DFT results

Within GGA-PBEsol, KYbBr₃ in Pm-3m is found to have a bulk modulus K of 25 GPa.

Within r²SCAN+rVV10, Mn2NbS6 in C2/m is found to have a bulk modulus K of 40 GPa.

HfTa₂Te₆ in C2/m was studied in r²SCAN+rVV10, where its bulk modulus K equals 31 GPa.

CuZnCr₄Te₈ in F-43m was studied in r²SCAN+rVV10, where its bulk modulus K equals 62 GPa.